Simulation summary

formula; space group; case; functional; magnetic moment per atom [μB/atom]
monoclinic HfV2Co; Cm, monoclinic; -; r2SCAN meta-GGA; 0.01
Ru4Ag2CuNi5; Cm; Cm order with 22% unlike pairs; r²SCAN+rVV10; 0.93
cubic Gd3SnO; Pm-3m, cubic; -; r2SCAN meta-GGA; 0.00
tetragonal FeCo5; P4/mmm, tetragonal; -; r2SCAN meta-GGA; 1.98